Computed values

## K4FeTe3 in C2/c
r²SCAN results
remark: the magnetic order is undecided
total magnetic moment per atom: 0.10 μ_B/atom

## Mn5O24P6Sn in #1
r²SCAN+U results
total magnetic moment per atom: 0.14 μ_B/atom

## cubic perovskite TlNiF3 in Pm-3m
TM results
remark: not the ground state
total magnetic moment per atom: 0.40 μ_B/atom
lab value: TlNiF3 (6H, P63/mmc): saturation moment per atom = 0.084 μB (77 K)

## Fe6Ge6Sc in #191
GGA-PBEsol results
remark: not the ground state
total magnetic moment per atom: 0.58 μ_B/atom